DFT results

Within r2SCAN meta-GGA, SrWNiP2 [I-4m2] is found to have an average interband contribution to Im(ε) in the 800–2500 nm range of 18. Within revPBE+D3, CrCl3 [C2/m] (remark: D3 may have made this false) is found to have a formation enthalpy of -1.31 eV/atom. When it is measured, the formation enthalpy is -136.2 kcal/mol, or -1.477 eV/atom (violet form). Within DFT-LDA, MoPt2Au [P4/mmm] is found to have a V/N of 15.2 A^3/atom. Within r2SCAN meta-GGA, Ni2CuAl [Cmmm] is found to have a magnitude of C_Q(Cu) of 6.89 MHz, a highest-frequency Cu NQR line of 3.47 MHz, an electric field gradient (EFG) V_zz at aluminum nuclei of -0.43 ×10²¹ V/m², an aluminum electric field gradient (EFG) asymmetry parameter of 0.37, a magnitude of C_Q(Al) of 1.54 MHz and a highest-frequency Al NQR line of 0.449 MHz. CsGeSb [P3m1] was studied in SCAN, where its V/N equals 35.9 A^3/atom. non-crystalline Hf–Al–La–Zr–O (12.1 at.% Hf, 10.6 at.% Al, 9.2 at.% La, 4.8 at.% Zr and 63.4 at.% O) was studied in r²SCAN+rVV10 (remark: a learned potential made the glass), where its density equals 6.401 g/cc, its E equals 110.979 GPa, its mean number of nearest neighbours around a cation equals 5.829, its mean bond length ⟨d⟩ equals 2.159 angstrom and its formation energy per atom equals -3.594 eV/atom. Within r2SCAN meta-GGA, CmPd3 [Pm-3m] is found to have a Pugh ratio (K/G) of 2.43, a compressional wave velocity of 3.96 km/s, a transverse acoustic velocity of 2.04 km/s, a Debye-averaged speed of sound of 2.29 km/s, a Θ_D of 261 K and a minimum lattice thermal conductivity κ_min of 0.66 W/mK. Within HSE06 hybrid DFT, an Au-on-Al substitution in non-crystalline Al2O3 (⟨…⟩ over sites) (remark: this method missed its lab check; a learned potential made the glass) is found to have an ε_vert(-2→-1) − E_VBM of 1.35 eV and a -2 → -1 charge transition level below the conduction band bottom, atoms fixed in the relaxed structure of charge state -2 of 4.12 eV. Sr on Ca's site in SrCa2Te3 [Immm] (in the growth that favours it most) was studied in r²SCAN+rVV10 with HSE06 band edges, where its formation energy with the Fermi level at midgap equals 0.05 eV. Within r²SCAN + SOC, RbSn3As3 [Pnma] is found to have a spin splitting ΔE_VB of 0.00 meV, an α (VB spin splitting) of 0.00 eV Å, a CB spin splitting of 0.00 meV and a spin-splitting coefficient α for conduction electrons of 0.00 eV Å. Within r2SCAN meta-GGA, antimony replacing silicon at the interface between WSi2(110) and Si(111) (sheet concentration of 0.49×10¹⁴ atoms/cm²) (remark: a nearly equal site gives another shift; the contact is strongly strained; an idealized interface; this method failed its lab check) is found to have a solute segregation energy ΔE_seg referenced to a bulk-like site in Si of -0.65 eV and a segregation energy from bulk WSi2 of -2.72 eV. Within r²SCAN+rVV10 with HSE06 band edges, F-43m BeTe(110) on P3221 SiO2(10-10) is found to have a valence-band edge of BeTe above that of SiO2 of 4.19 eV and a conduction-band edge of BeTe above that of SiO2 of -1.29 eV.